InAlP₂ [P3m1, no. 156] (+1.6% biaxial strain in the (0001) plane, other dimensions held) was studied in GLLB-SC, where its hole mass (harmonic mean over directions) equals 0.362 m_e.
Within DFT (PBE), Mg₃ZnO₄ [Pm3̄m, no. 221] (-1% biaxial strain in the (001) plane) (remark: doubtful) is found to have a hole mass (harmonic mean over directions) of 0.932 m_e.